r2SCAN+rVV10 with HSE06 band edges run on Fm-3m SrSe(100) on P-4m2 InGaAs2(100) [zincblende (110)] finished: valence offset (film less substrate) = -1.17 eV, conduction offset (film less substrate) = 1.21 eV
r2SCAN+rVV10 with HSE06 band edges run on t-HfO2 (100) covered by zinc-blende BN (110) finished: valence offset (film less substrate) = 1.76 eV, conduction offset (film less substrate) = 1.25 eV
r2SCAN+rVV10 with HSE06 band edges run on NaInSe2 (10-14) covered by CaS (100) finished: valence offset (film less substrate) = -0.748 eV, conduction offset (film less substrate) = 0.866 eV
r2SCAN+rVV10 with HSE06 band edges run on Pmc21 ScAlN2(100) [wurtzite (11-20)] on Cm ScAl3N4(010) [wurtzite (11-20)] finished: valence offset (film less substrate) = 0.244 eV, conduction offset (film less substrate) = -0.586 eV